Simulation summary

We ran a fit to the RPA's screening (on r2SCAN's bands) on Ta3Ir4In2Sb3 in P-43m, no. 215 and found that its screening wave vector is 1.39 Å⁻¹.
We ran a fit to the RPA's screening (on r2SCAN's bands) on P2O5 in C2, no. 5 and found that its screening wave vector is 1.42 Å⁻¹.
We ran a fit to the RPA's screening (on r2SCAN's bands) on cubic CsCdBr3 and found that its screening wave vector is 1.19 Å⁻¹.
When Mg3MoN4 in Pmn2_1, no. 31 is calculated with a fit to the RPA's screening (on r2SCAN's bands), the screening wave vector is 1.33 Å⁻¹.